SnSrO3 (Imma, no. 74), N_O, Wyckoff site 8g, x = 0.25, y = 0.04, z = 0.25 / hybrid DFT (HSE06) (remark: The perfect crystal gains by a distortion that a defect or a carrier set off in another calculation, so it is probably unstable at 0 K, and these numbers are for the undistorted form) / zero-phonon transition energy for hole capture by the q = -1 defect 2.24 eV / E_rel (h⁺ capture at q = -1) 1.10 eV / mean phonon energy ħω for hole capture at q = -1 50 meV / Huang–Rhys factor (lower bound) for hole capture in the -1 charge state 22.0 / classical barrier ΔEb for non-radiative hole capture in the -1 charge state 0.30 eV / luminescence band maximum for radiative capture of a hole by the defect with charge -1 1.14 eV
SnCdPd2Ba (P4/nmm, no. 129) / DFT (r2SCAN) / magnetic moment 0.00 μ_B/atom
InPdTiMg (P4mm, no. 99) / DFT (PBEsol) / wavenumber of the lowest-lying optical phonon at the Brillouin zone centre (negative if imaginary) 88.16 cm^-1
GaSe (C2/m, no. 12), F_Se, 4i site at (0.34, 0, 0.94) / r2SCAN+rVV10 with HSE06 band edges (remark: further charges may be stable) / zero-phonon transition energy for hole capture by the q = -1 defect 1.09 eV / E_rel (h⁺ capture at q = -1) 0.69 eV
Sn3NiSr (I4mm, no. 107), (1 1 2) surface / RPBE / RPBE molecular adsorption energy of CO2 -0.42 eV
CuNi on amorphous ZrO2 / DFT (r2SCAN) (remark: a learned potential made the glass; this method failed a lab check: effective work function on HfO₂) / metal gate effective work function 4.288 eV
GeSe2 (Fdd2, no. 43) / r2SCAN+rVV10 / gravimetric heat capacity (T = 300 K) 0.306 J/(g K)
Ba2MgF6 (I4/mmm) / HSE06+BSE / binding energy of the lowest zero-momentum exciton 1.314 eV / refractive index at 589 nm including excitonic effects 1.621
AlSe (P6_3mc, no. 186) / r2SCAN+rVV10 / Pugh ratio (K/G) 1.68 / longitudinal wave velocity 3.97 km/s / shear wave velocity 2.29 km/s / vm 2.54 km/s / Debye temperature 259 K / minimum lattice thermal conductivity 0.56 W/(m K)
GaCo4Y2Ge3 (P-4m2, no. 115) / DFT (r2SCAN) / average QTAIM charge of Y 1.74 e / average QTAIM charge of Co -0.44 e / average QTAIM charge of Ga -0.04 e / average QTAIM charge of Ge -0.57 e
K2RbCsOI2 (I4mm, no. 107) / r2SCAN+rVV10 / Pugh ratio (K/G) 3.03 / longitudinal wave velocity 2.52 km/s / shear wave velocity 1.21 km/s / vm 1.36 km/s / Debye temperature 121 K / minimum lattice thermal conductivity 0.24 W/(m K)
YCa4Se5 (I4/m, no. 87) / r2SCAN+rVV10 / number of electrons in occupied 4d states per Y atom 2.1 / number of electrons in occupied 4p states per Se atom 5.2 / occupied Se 4p band center relative to the Fermi level -4.53 eV